Computed values

CrTi2ZrN4 [R3m] by r²SCAN (remark: another spin order may be lower) -> magnetic moment 2.26 μB/formula unit
C4NTa5 [I4/m, No. 87] by r²SCAN -> net magnetic moment 0.00 μB/formula unit
BaN8Si6 [Imm2, No. 44] by r2SCAN+rVV10 -> net moment m per formula unit 0.00 μ_B
Fe3Ni [P4/mmm, No. 123] by MS0 -> net magnetic moment 9.20 μB/formula unit
MgGa5O8 [F-43m] by r²SCAN -> total magnetic moment 0.00 μB/formula unit
Mg2O6ScTa [R3, No. 146] by r²SCAN -> magnetic moment 0.00 μB/formula unit
EuGeLi2S4 [I-42m, No. 121] by r²SCAN -> total magnetic moment per formula unit 0.00 μB
K2NiF4-type La2NiO4 by GGA-PBE (remark: other calculations of this phase find no net moment) -> magnetic moment per formula unit 1.14 μB
MoS2Te2V [R3m, No. 160] by HSE06+D3(BJ) (remark: another spin order may be lower) -> net magnetic moment 1.00 μB/formula unit
Cs2Se4Zn3 [Ibam, No. 72] by r2SCAN+rVV10 -> total magnetic moment 0.00 μB/formula unit
As4CaCdMn8 [P2/m, No. 10] by r²SCAN (remark: doubtful: the cells may be in different spin or electronic states, so their differences needn't come from the stated change; another spin order may be lower) -> net magnetic moment 32.73 μB per formula unit
Ag2Eu3 [R-3, No. 148] by r²SCAN -> total spin moment 22.44 μB per formula unit
Co4Fe3 [C2/m, No. 12] by r²SCAN -> net moment m per formula unit 15.99 μ_B
Al2B6Fe2Si [Cmmm, No. 65] by GGA-PBEsol (remark: the magnetic order is undecided) -> total spin moment 0.00 μB per formula unit
Al2Co3Pt [Cm, No. 8] by HSE (remark: another spin order may be lower) -> net moment 5.57 μB/formula unit
BiRh2Si3 [P2/m, No. 10] by r²SCAN -> total magnetic moment 0.00 μB/formula unit
Fe2S4Sr [I4/m, No. 87] by r²SCAN -> total spin moment 0.00 μB per formula unit
B7PRu8 [Pmm2, No. 25] by r²SCAN -> total spin moment 0.00 μB/formula unit
Cl2F4K2Re [I4/mmm, No. 139] by r²SCAN -> magnetic moment 0.00 μB/formula unit
BiCuTe3 [R3m, No. 160] by GGA-PBE -> total magnetic moment 0.00 μB per formula unit
Co2FePb [Fm-3m, No. 225] by GGA-PBEsol -> net magnetic moment 5.64 μB/formula unit
manganese difluoride [P4/nbm, No. 125] by DFT-LDA -> total magnetic moment 0.00 μB/formula unit
BeCuPt2 [P4/mmm, No. 123] by r²SCAN -> total magnetic moment per formula unit 0.00 μB
TiMnFe2Ni4Sb4 [P-42m] by r²SCAN -> total spin moment 0.00 μB/formula unit